Cu2HgSnSe4 (I-4) by GAM → unit-cell volume 438.6 Å³, number of atoms in the cell 16
cubic IrMnSe (F-43m) by r2SCAN meta-GGA → unit cell volume 211.4 Å³, number of atoms in the cell 12
Ca2Pd3Ge (R-3m) by SevenNet-0 (machine-learned potential) → volume of the conventional unit cell (hexagonal axes, 18 atoms) 344.0 Å³, volume per atom 19.11 Å³
monoclinic Al3Pd4La (C2/m) by SevenNet-0 (machine-learned potential) → cell volume (Z = 2) 288.7 Å³
Ta4NiGa (P4/mcc) by r2SCAN meta-GGA → volume of the conventional unit cell 193.8 Å³, number of formula units Z 2
monoclinic B16TeSe15 (Cm) by r2SCAN+D4 → unit cell volume 1066 Å³, number of formula units Z 2
monoclinic strontium orthosilicate (P2_1/m) by DFT (PBEsol) → unit-cell volume (14 atoms) 204.3 Å³
monoclinic C12H10Hg (P2_1/c) by r2SCAN+rVV10 → unit cell volume (Z = 2) 454.9 Å³
orthorhombic GaInSrSe4 (I222) by MACE-MPA-0 (machine-learned potential) → unit-cell volume 408.7 Å³, number of formula units Z 2
orthorhombic Co2Th3Si2 (Immm) by DFT (PBE) → unit-cell volume (Z = 2) 295.1 Å³
Ba3HfTi2O9 (Pmm2) by DFT (PBE) → cell volume 207.3 Å³, number of formula units Z 1, volume per atom 13.82 Å³
rhombohedral FeLu2KO6 (R-3) by DFT (PBEsol) → unit cell volume (hexagonal axes) 406.4 Å³, number of formula units Z 3